First-principles data

Formula; Space group; Theory; Result
SrCaSi2; Amm2; DFT (r2SCAN); "rigidity modulus 36.2 GPa; tensile modulus 87.6 GPa; Poisson's ratio ν 0.21; density ρ 2.96 g/cm3; bulk modulus 50.1 GPa; elastic anisotropy (universal index) 0.25"
Zr3PSe3; P21/m; DFT (r2SCAN); "rigidity modulus 47.2 GPa; tensile modulus 116 GPa; Poisson's ratio ν 0.23; density ρ 5.76 g/cm3; bulk modulus 72.5 GPa; elastic anisotropy (universal index) 0.65"
Rb8In27Sb19; C2; r2SCAN+rVV10; "rigidity modulus 15 GPa; tensile modulus 40 GPa"
Rb2Pd3S4; Fddd; r2SCAN+rVV10; "rigidity modulus 13 GPa; tensile modulus 34 GPa"
SrLaNi2Sb2; P-3m1; DFT (r2SCAN); "rigidity modulus 32.2 GPa; tensile modulus 84.0 GPa; Poisson's ratio ν 0.31; density ρ 6.60 g/cm3; bulk modulus 69.6 GPa; elastic anisotropy (universal index) 0.35"
CaMnO(BO3); Pnma; r2SCAN+U; "rigidity modulus 62.0 GPa; tensile modulus 159 GPa; Poisson's ratio ν 0.29; density ρ 3.69 g/cm3; bulk modulus 116 GPa; elastic anisotropy (universal index) 1.3"
Co4IrAl5; P4/mmm; DFT (r2SCAN); "rigidity modulus 131 GPa; tensile modulus 321 GPa; Poisson's ratio ν 0.23; density ρ 7.91 g/cm3; bulk modulus 196 GPa; elastic anisotropy (universal index) 0.22"
CaLaPd5As2; P4/mmm; DFT (r2SCAN); "rigidity modulus 33.9 GPa; tensile modulus 91.9 GPa; Poisson's ratio ν 0.36; density ρ 8.59 g/cm3; bulk modulus 106 GPa; elastic anisotropy (universal index) 0.61"
MgNi4O5; P63/mmc; r2SCAN+U; "rigidity modulus 107 GPa; tensile modulus 273 GPa"
Zr4NiP; P4/mcc; DFT (r2SCAN); "rigidity modulus 51.9 GPa; tensile modulus 138 GPa; Poisson's ratio ν 0.33; density ρ 6.78 g/cm3; bulk modulus 131 GPa; elastic anisotropy (universal index) 1.0"
CeAgSn; P63mc; DFT (r2SCAN); "rigidity modulus 40.4 GPa; tensile modulus 101 GPa; Poisson's ratio ν 0.25; density ρ 7.84 g/cm3; bulk modulus 64.6 GPa; elastic anisotropy (universal index) 0.29"
Hf2ZrGa; P4/mmm; DFT (r2SCAN); "rigidity modulus 62.6 GPa; tensile modulus 158 GPa; Poisson's ratio ν 0.26; density ρ 10.7 g/cm3; bulk modulus 111 GPa; elastic anisotropy (universal index) 0.59"
Rh5IrPt4; P4/mmm; DFT (r2SCAN); "rigidity modulus 129 GPa; tensile modulus 334 GPa; Poisson's ratio ν 0.30; density ρ 17.1 g/cm3; bulk modulus 274 GPa; elastic anisotropy (universal index) 0.20"
BiMnSe2Br; Pnma; r2SCAN+rVV10; "rigidity modulus 22.9 GPa; tensile modulus 57.9 GPa; Poisson's ratio ν 0.26; density ρ 6.53 g/cm3; bulk modulus 40.3 GPa; elastic anisotropy (universal index) 0.23"
Sc8CN3; R-3m; DFT (r2SCAN); "rigidity modulus 61 GPa; tensile modulus 152 GPa"
NaCa3RuO6; R-3c; DFT (r2SCAN); "rigidity modulus 62.9 GPa; tensile modulus 159 GPa; Poisson's ratio ν 0.27; density ρ 4.15 g/cm3; bulk modulus 113 GPa; elastic anisotropy (universal index) 0.22"